Calculated properties

Formula & Space group & Functional & Remark & Result \\
\hline
BaSiB$_{2}$Se$_{6}$ & P1 & DFT-r2SCAN & signs depend on the cell's orientation & piezoelectric modulus d$_{31}$ -1.7 pC/N; piezoelectric modulus d$_{32}$ -0.3 pC/N; piezoelectric modulus d$_{33}$ 7.2 pC/N; piezoelectric modulus d$_{34}$ -4.8 pC/N; piezoelectric modulus d$_{35}$ 8.0 pC/N; piezoelectric modulus d$_{36}$ 8.3 pC/N \\
Mo2Se3S & P-6m2 & r2SCAN+rVV10 and r2SCAN & signs depend on the cell's orientation & piezoelectric modulus d$_{22}$ 0.0 pC/N \\